Computed values

formula & space group & functional & E_f [eV/atom] \\
\hline
AlBa2Se5Sn & Cmc21 & r2SCAN+rVV10 & -1.49 \\